Compound  Functional  Remark  Result
B1 MgO(100)/tetragonal LaOBr(001) junction  r2SCAN+rVV10 with HSE06 band edges  -  VBO (MgO − LaOBr) 1.60 eV; CBO (MgO − LaOBr) 3.27 eV
F-43m GaP(110) on F-43m BeS(110)  r2SCAN+rVV10 with HSE06 band edges  -  VBO (GaP − BeS) 1.52 eV; CBO (GaP − BeS) -0.35 eV
tetragonal GeO2(110)/tetragonal CuGaSe2(101) junction  r2SCAN+rVV10 with HSE06 band edges  -  VBO (GeO2 − CuGaSe2) -3.27 eV; CBO (GeO2 − CuGaSe2) -0.887 eV
orthorhombic GeS(100)/monoclinic ScAl3N4(010) [wurtzite (11-20)] junction, coincidence cell 2  r2SCAN+rVV10 with HSE06 band edges  -  VBO (GeS − ScAl3N4) 2.13 eV; CBO (GeS − ScAl3N4) -1.22 eV
cubic GeTe(110)/cubic Y2O3(110) junction  r2SCAN+rVV10 with HSE06 band edges  -  VBO (GeTe − Y2O3) 2.94 eV; CBO (GeTe − Y2O3) -2.46 eV
monoclinic HgCdO2(11-1)/monoclinic Zn3Mo2O9(001) junction  r2SCAN+rVV10 with HSE06 band edges  -  VBO (HgCdO2 − Zn3Mo2O9) 0.377 eV; CBO (HgCdO2 − Zn3Mo2O9) -2.18 eV
tetragonal BaMoO4(112)/tetragonal PbTiO3(100) junction, coincidence cell 2  r2SCAN+rVV10 with HSE06 band edges  -  VBO (BaMoO4 − PbTiO3) -2.24 eV; CBO (BaMoO4 − PbTiO3) 0.423 eV
P63mc CdSe(10-10) on I-42m Ag2BaGeS4(001)  r2SCAN+rVV10 with HSE06 band edges  -  VBO (CdSe − Ag2BaGeS4) -0.33 eV; CBO (CdSe − Ag2BaGeS4) -0.50 eV
cubic TiCoSb(110)/orthorhombic LaYO3(100) junction  r2SCAN+rVV10 with HSE06 band edges  -  VBO (TiCoSb − LaYO3) 3.12 eV; CBO (TiCoSb − LaYO3) -1.84 eV
P-3c1 Mg4Ta2O9(0001) on C2/m In2Ge2O7(010)  r2SCAN+rVV10 with HSE06 band edges  -  VBO (Mg4Ta2O9 − In2Ge2O7) 0.0989 eV; CBO (Mg4Ta2O9 − In2Ge2O7) 2.11 eV
1:2 ordered perovskite Ba3MgNb2O9(11-20)/cubic GaAs(110) junction  r2SCAN+rVV10 with HSE06 band edges  -  VBO (Ba3MgNb2O9 − GaAs) -3.56 eV; CBO (Ba3MgNb2O9 − GaAs) -0.61 eV
Pm-3m SrTiO3(100) on P42/nmc ZrO2(001)  r2SCAN+rVV10 with HSE06 band edges  -  VBO (SrTiO3 − ZrO2) 1.08 eV; CBO (SrTiO3 − ZrO2) -1.27 eV
P-31m Li2ZrF6(10-10) on P42/mnm TiO2(100)  r2SCAN+rVV10 with HSE06 band edges  -  VBO (Li2ZrF6 − TiO2) -2.13 eV; CBO (Li2ZrF6 − TiO2) 3.48 eV
P-3m1 SnSe2(0001) on Fddd BaAu2P4(011)  r2SCAN+rVV10 with HSE06 band edges  -  VBO (SnSe2 − BaAu2P4) -1.01 eV; CBO (SnSe2 − BaAu2P4) -0.51 eV
Ibam Na3AgO2(001) on Fd-3m Si(100)  r2SCAN+rVV10 with HSE06 band edges  -  VBO (Na3AgO2 − Si) -0.731 eV; CBO (Na3AgO2 − Si) 0.448 eV
rhombohedral Al4C3(0001)/cuprite Cu2O(111) junction  r2SCAN+rVV10 with HSE06 band edges  -  VBO (Al4C3 − Cu2O) -0.424 eV; CBO (Al4C3 − Cu2O) -0.233 eV
Fd-3m ZnGa2O4(100) on P63mc InN(11-20)  r2SCAN+rVV10 with HSE06 band edges  -  VBO (ZnGa2O4 − InN) -2.29 eV; CBO (ZnGa2O4 − InN) 1.45 eV
cubic GaP(110)/cubic NbRuSb(110) junction  r2SCAN+rVV10 with HSE06 band edges  -  VBO (GaP − NbRuSb) -0.12 eV; CBO (GaP − NbRuSb) 1.10 eV
Pnma GeSe(100) on Pnma CuSbS2(001), fit 2  r2SCAN+rVV10 with HSE06 band edges  -  VBO (GeSe − CuSbS2) 0.593 eV; CBO (GeSe − CuSbS2) 0.285 eV
P-3m1 Pr2O3(0001) on Fm-3m TbN(100)  r2SCAN+rVV10 with HSE06 band edges  4f levels left out  VBO (Pr2O3 − TbN) -2.30 eV; CBO (Pr2O3 − TbN) 2.17 eV
Fm-3m ScN(100) on Fm-3m MgS(100)  r2SCAN+rVV10 with HSE06 band edges  -  VBO (ScN − MgS) 0.87 eV; CBO (ScN − MgS) -2.04 eV
tetragonal NbO2(101)/NaCl-type NaH(100) junction  r2SCAN+rVV10 with HSE06 band edges  -  VBO (NbO2 − NaH) 2.89 eV; CBO (NbO2 − NaH) -0.49 eV
trigonal GeO2(10-10)/tetragonal Zr3GeO8(101) junction  r2SCAN+rVV10 with HSE06 band edges  -  VBO (GeO2 − Zr3GeO8) -0.60 eV; CBO (GeO2 − Zr3GeO8) -0.88 eV
cubic SrTe(100)/tetragonal InGaSb2(100) [zincblende (110)] junction  r2SCAN+rVV10 with HSE06 band edges  -  VBO (SrTe − InGaSb2) -0.79 eV; CBO (SrTe − InGaSb2) 1.29 eV